{"compound": "orthorhombic TaCoRuIr", "space_group": "No. 47", "method": "DFT (r2SCAN)", "states at the Fermi level [per eV per atom]": 0.65}
{"compound": "HoRh3C", "space_group": "Pm-3m", "method": "DFT (r2SCAN)", "states at the Fermi level [per eV per atom]": 0.090}
{"compound": "cubic La6Bi2ON", "space_group": "No. 225", "method": "r2SCAN+rVV10", "states at the Fermi level [per eV per atom]": 0.89}
{"compound": "cubic Sc11Ru4", "space_group": "No. 225", "method": "DFT (r2SCAN)", "states at the Fermi level [per eV per atom]": 0.45}
{"compound": "FeCrIrO6", "space_group": "P-31c", "method": "r2SCAN+U", "states at the Fermi level [per eV per atom]": 0.11}
{"compound": "CaCu4Al2", "space_group": "I4/mmm", "method": "DFT (r2SCAN)", "states at the Fermi level [per eV per atom]": 0.30}
{"compound": "cubic MgPtZn4", "space_group": "No. 216", "method": "DFT (r2SCAN)", "states at the Fermi level [per eV per atom]": 0.091}
{"compound": "tetragonal CaPtAl6", "space_group": "No. 123", "method": "DFT (r2SCAN)", "states at the Fermi level [per eV per atom]": 0.31}
{"compound": "tetragonal Ca2AgGa2", "space_group": "No. 127", "method": "DFT (r2SCAN)", "states at the Fermi level [per eV per atom]": 0.43}
{"compound": "Sc2Ir5Si3", "space_group": "Cmc21", "method": "DFT (r2SCAN)", "states at the Fermi level [per eV per atom]": 0.20}
{"compound": "tetragonal TmNi4P2", "space_group": "No. 136", "method": "DFT (r2SCAN)", "states at the Fermi level [per eV per atom]": 0.68}
{"compound": "YbVO3", "space_group": "P-1", "method": "r2SCAN+U", "states at the Fermi level [per eV per atom]": 0.62}
{"compound": "orthorhombic NbPd6Ag5", "space_group": "No. 65", "method": "DFT (r2SCAN)", "states at the Fermi level [per eV per atom]": 0.31}
{"compound": "tetragonal ordered Sr0.5Ca0.5", "space_group": "No. 129", "method": "DFT (r2SCAN)", "states at the Fermi level [per eV per atom]": 0.88}
{"compound": "monoclinic La4FeCl5", "space_group": "No. 12", "method": "r2SCAN+rVV10", "states at the Fermi level [per eV per atom]": 0.13}
{"compound": "tetragonal CrMnCuAu", "space_group": "No. 119", "method": "DFT (r2SCAN)", "states at the Fermi level [per eV per atom]": 0.42}
{"compound": "Ti2PtGa2", "space_group": "P4/mbm", "method": "DFT (r2SCAN)", "states at the Fermi level [per eV per atom]": 0.53}
{"compound": "tetragonal MgRh3In2", "space_group": "No. 123", "method": "DFT (r2SCAN)", "states at the Fermi level [per eV per atom]": 0.23}
{"compound": "rhombohedral Cs3U3SnS8", "space_group": "No. 166", "method": "r2SCAN+rVV10", "states at the Fermi level [per eV per atom]": 0.27}
{"compound": "monoclinic Sc2IrSi3", "space_group": "No. 8", "method": "DFT (r2SCAN)", "states at the Fermi level [per eV per atom]": 0.53}
{"compound": "monoclinic Ta4Nb2Si3C3", "space_group": "No. 15", "method": "DFT (r2SCAN)", "states at the Fermi level [per eV per atom]": 0.31}
{"compound": "beta-Mn-type Mo3Re2C", "method": "DFT (r2SCAN)", "states at the Fermi level [per eV per atom]": 0.80}
{"compound": "LaMg7Zn5", "space_group": "Imm2", "method": "DFT (r2SCAN)", "states at the Fermi level [per eV per atom]": 0.27}
{"compound": "monoclinic Cs3ThPu2Se6", "space_group": "No. 12", "method": "r2SCAN+rVV10", "states at the Fermi level [per eV per atom]": 0.75}